Compound & Space group & System & Functional & Result & experiment \\
\hline
rhombohedral arsenic triselenide (As$_{2}$Se$_{3}$) & R3 & - & r2SCAN+rVV10 & computed E$_{gap}$ 1.75 eV & As2Se3 (amorphous): optical gap = 1.76 eV (300 K, liquid quenched) \\
tetragonal ScHf$_{4}$N$_{4}$ & I4/m & - & r2SCAN & average Bader volume of Sc 10.8 Å³; average Bader volume of Hf 13.8 Å³; average Bader volume of N 12.5 Å³ & - \\
In0.75Lu1.25O3 & Ia-3 & random alloy & r2SCAN & volume per atom 13.6 A^3/atom & - \\
hexagonal Y$_{3}$InN$_{2}$ & P6$_{3}$/mmc & - & r2SCAN & density of states at the Fermi level 0.32 per eV per atom & - \\